DFT results

Task: estimate the r2SCAN+rVV10 result for HgReTi2 [P4/mmm, no. 123].
Answer: magnetization M 0.00 μB/atom

Q: What does r2SCAN give for Eu3K9Si12O32F2 [P-1, no. 2]?
A: The magnetization M is 0.10 μB/atom.

Q: What does r2SCAN+U+rVV10 give for Rb3K3MnBr8 [R-3m]?
A: The magnetization M is 0.33 μB/atom.

Q: What does r2SCAN give for Re2MnAc3N8 [P-3m1, no. 164]?
A: The magnetization M is 0.29 μB/atom.

Q: What does r2SCAN give for Ni14WNb [P4/mmm, no. 123]?
A: The magnetization M is 0.24 μB/atom.

Task: estimate the r2SCAN+U+rVV10 result for Al2MnI2Cl6 [C2/m, no. 12].
Answer: magnetization M 0.00 μB/atom

Q: What does HSE06 give for kagome metal Bi5Ti3Cs?
A: The magnetization M is 0.03 μB/atom.

Task: estimate the r2SCAN+U result for Ti5La5O17 [Pnnm, no. 58].
Answer: magnetization M 0.04 μB/atom

Q: What does LDA give for HgCoF2 [R-3m, no. 166] (↑↑↓↓ spin order)?
A: The magnetization M is 0.00 μB/atom.

Task: estimate the GAM result for Co2TiSe3 [P21/m, no. 11].
Answer: magnetization M 0.60 μB/atom

Task: estimate the r2SCAN result for MgSc4Y5 [P2/m, no. 10].
Answer: magnetization M 0.53 μB/atom

Task: estimate the r2SCAN result for Ga3Rh2Fe3 [R3m, no. 160] (remark: the magnetic order is undecided).
Answer: magnetization M 0.00 μB/atom

Task: estimate the r2SCAN result for PdNi6 [R-3m].
Answer: magnetization M 0.68 μB/atom

Q: What does r2SCAN give for AlGaCo4U4 [Pmmm, no. 47] (remark: the magnetic order is undecided)?
A: The magnetization M is 0.00 μB/atom.

Q: What does r2SCAN give for Au2Ni [I4/mmm, no. 139]?
A: The magnetization M is 0.00 μB/atom.

Q: What does r2SCAN give for PdNi3Ti4 [R-3m, no. 166]?
A: The magnetization M is 0.30 μB/atom.

Q: What does r2SCAN+U give for PuOCl [P4/nmm, no. 129]?
A: The magnetization M is 1.67 μB/atom.

Q: What does r2SCAN give for TiTa44B90 [C2/m]?
A: The magnetization M is 0.00 μB/atom.

Q: What does HSE06 give for beta-SrCN2?
A: The magnetization M is 0.00 μB/atom.

Q: What does r2SCAN give for BiTlSe2 [R-3m, no. 166]?
A: The magnetization M is 0.00 μB/atom.

Task: estimate the r2SCAN+rVV10 result for In13P11S3 [P3, no. 143].
Answer: magnetization M 0.00 μB/atom

Q: What does r2SCAN give for In2Co3O8 [C2/m, no. 12] (remark: the magnetic order is undecided)?
A: The magnetization M is 0.08 μB/atom.

Task: estimate the PBEsol result for CrCoCu2O4 [P-3m1, no. 164] (120° spiral spin structure).
Answer: magnetization M 0.00 μB/atom

Q: What does BLYP give for H4MnAs3NS6 [R3, no. 146]?
A: The magnetization M is 0.33 μB/atom.

Q: What does r2SCAN+U+rVV10 give for FeMnGeO4 [Pnma, no. 62]?
A: The magnetization M is 0.00 μB/atom.

Q: What does r2SCAN give for Cr3MoV6 [P21/m, no. 11]?
A: The magnetization M is 0.00 μB/atom.

Task: estimate the r2SCAN result for Pd9Co2Mg [I4/mmm, no. 139].
Answer: magnetization M 0.52 μB/atom

Q: What does r2SCAN give for Co3Se4 [Cmmm, no. 65]?
A: The magnetization M is 0.00 μB/atom.

Q: What does r2SCAN give for PdLa4 [I4/m, no. 87]?
A: The magnetization M is 0.00 μB/atom.

Q: What does r2SCAN give for Ru2TbB2 [I4/mmm, no. 139] (ε_[110] = -0.5%, uniaxial)?
A: The magnetization M is 1.23 μB/atom.

Task: estimate the r2SCAN result for Ta2HfSi2N6 [R-3m, no. 166].
Answer: magnetization M 0.00 μB/atom

Task: estimate the r2SCAN+rVV10 result for Tl3Sc2UTe6 [C2/m].
Answer: magnetization M 0.00 μB/atom